Simulation summary

SCAN run on V6FeAu (space group Pm-3) finished: unit cell volume (8 atoms) = 104.6 Å³, volume per atom = 13.07 Å³